Calculated properties

MgZn4O5 (P3m1) was studied in r2SCAN, where its energy above the convex hull equals 22 meV/atom, its cohesive energy (E_coh) equals 4.06 eV atom⁻¹ and its D_calc equals 5.14 g/cc.
Within HSE06, BeP2 (I41/a) is found to have a calculated band gap of 1.61 eV.
Ag1 I4 Li1 Mn1 (I-4) was studied in r2SCAN+U+rVV10, where its Mn-projected spin moment magnitude from a calculation with spin-orbit coupling equals 4.53 μB and its total spin mag. moment incl. SO coupling equals 5.00 μB per formula unit.
Within r2SCAN+rVV10 shifted to the HSE06 gap, Rb3I2Cl (P-3m1) is found to have a direct absorption onset at α = 1 μm⁻¹ of 4.94 eV, a calculated optical absorption onset relative to Eg of 0.04 eV, a direct absorption onset at α = 10 μm⁻¹ of 5.94 eV, an α at 589 nm (direct transitions only) of 0.00 per μm and a maximum theoretical PV efficiency for a 0.5-micrometer-thick absorber (direct absorption only) of 0.0 %.
Al2 Cs3 P3 (P21/m) was studied in r2SCAN+rVV10, where its energy spacing of the two uppermost valence bands equals 0.00 eV.
Hf1 O8 Si2 Zr1 (I-4m2) was studied in r2SCAN, where its ion-clamped dielectric constant equals 3.79, its phonon contribution to the static permittivity equals 8.20, its index of refraction equals 1.95, its double refraction equals 0.052, its electronic zero-frequency reflectivity R(0) equals 0.103 and its electronic dipole polarizability equals 15.0 Å³ per formula unit.
N-type conduction in Ag1 Cu1 In2 Se2 Te2 (C2) was studied in r2SCAN+SOC (remark: The undoped crystal's own electrons and holes change the coefficient by 10 μV/K or more up to 10¹⁸ per cm³ at 600 K and up to 10¹⁹ at 900 K, and the second set's often at heavier doping and lower temperature too. Those values hang on the gap, and on giving electrons and holes the same relaxation time. r2SCAN usually makes a gap too narrow. HSE06 gives these bands a gap of 0.65 eV), where its Seebeck coefficient (1e+18 cm⁻³ doping, 600 K) equals -138 μV K⁻¹ and its Seebeck coefficient (1e+19 cm⁻³ doping, 600 K) equals -95 μV K⁻¹.
Bi2 Pt4 Sb2 Ti3 (I-42m) was studied in r2SCAN, where its max. thickness-shear k² equals 1.2 %, its maximum e31,f of a clamped film equals 0.42 C/m2 and its energy harvesting figure of merit in the optimum orientation equals 0.8 GPa.
Hole carriers in F4 Ga1 Sn1 (C2/m) was studied in r2SCAN+SOC, where its peak τ-scaled power factor σS²/τ at 300 K equals 14 ×10¹⁰ W/(m K² s), its peak τ-scaled power factor σS²/τ at 600 K equals 23 ×10¹⁰ W/(m K² s) and its peak τ-scaled power factor σS²/τ at 900 K equals 30 ×10¹⁰ W/(m K² s).
Within r2SCAN+SOC, electrons in Li2B6O9F2 (Cc) is found to have a peak τ-scaled power factor σS²/τ at 300 K of 3.4 ×10¹⁰ W/(m K² s), a peak τ-scaled power factor σS²/τ at 600 K of 9.7 ×10¹⁰ W/(m K² s) and a peak τ-scaled power factor σS²/τ at 900 K of 16 ×10¹⁰ W/(m K² s).
Within HSE06+SOC, HfAuIn (F-43m) is found to have a S (undoped, τ ∝ 1/DOS, 300 K) of -738 μV K⁻¹, a S (undoped, τ ∝ 1/DOS, 600 K) of -389 μV K⁻¹ and a S (undoped, τ ∝ 1/DOS, 900 K) of -276 μV K⁻¹.
Al1 Li2 Se4 Tl1 (I-4) was studied in r2SCAN+rVV10, where its bulk modulus B0 equals 37 GPa.
Co2 V1 Zn1 (P4/mmm) (sheared by +3% between the [110] and [001] axes) was studied in HSE06, where its calculated band gap equals 0.00 eV.
Al6 Cu3 Sr2 (P-62m) was studied in r2SCAN (remark: metallic, and in good metals electrons carry most of the heat), where its K/μ equals 1.73, its longitudinal elastic wave velocity (vl) equals 5.39 km s⁻¹, its shear wave velocity equals 3.08 km s⁻¹, its mean sound speed equals 3.42 km s⁻¹, its ΘD equals 376 K and its minimum lattice thermal conductivity equals 0.88 W/(m·K).
C8 Mo2 Ti3 Zr3 (P3m1) was studied in PET-OMAD-S (machine-learned potential), where its minimum optical phonon frequency ω_min at the Γ point (imaginary modes negative) equals 40.95 cm-1.
Na2CeI6 (R-3) was studied in r2SCAN+rVV10, where its average Na Bader charge equals 0.86 e, its average Ce Bader charge equals 1.87 e and its average I Bader charge equals -0.60 e.
Within r2SCAN+D3, Bi2 Mo2 O9 (P21/c) (remark: D3 may have made this false) is found to have a formation energy of -1.88 eV atom⁻¹.
Al4As2S3 (Pca21) was studied in r2SCAN, where its formation energy equals -0.95 eV atom⁻¹.
NiCr2Se4 (C2/m) was studied in r2SCAN, where its Ni-projected ⟨ωph⟩ equals 142 cm-1, its Cr-projected ⟨ωph⟩ equals 215 cm-1 and its Se-projected ⟨ωph⟩ equals 159 cm-1.
HfSe3 (P21/m) (+1.5% uniaxial strain along [010]) was studied in mBEEF, where its calculated lowest direct bandgap equals 1.145 eV.
O2 Rb2 S1 Sn1 (Cmcm) was studied in r2SCAN shifted to the HSE06 gap, where its na(589 nm) equals 1.85, its n (E ∥ b, λ = 589 nm) equals 1.94 and its refractive index at 589 nm for light polarized along c equals 1.89.
Within r2SCAN, Ca1 N6 Ti4 (Cmcm) is found to have a DOS effective mass md* of the conduction band of 1.1 mₑ, a Nc at 300 K of 2.8e+19 cm⁻³, a splitting between the lowest and second-lowest conduction bands of 0.00 eV, an effective hole mass of 0.88 mₑ, a density of states effective mass of holes of 1.5 mₑ and a Nv at 300 K of 4.7e+19 cm⁻³.
Within r2SCAN, Ag2Ga3Al6 (R-3m) is found to have a main component Vzz of the EFG tensor at Ag of -1.38 ×10²¹ V/m² and an EFG asymmetry parameter η at the Ag site of 0.00.
P1 Se3 Te4 Y8 (R-3m) was studied in r2SCAN+rVV10, where its main component Vzz of the EFG tensor at P equals -0.01 ×10²¹ V/m², its main component Vzz of the EFG tensor at Se equals -1.13 ×10²¹ V/m² and its EFG asymmetry parameter η at the Se site equals 0.63.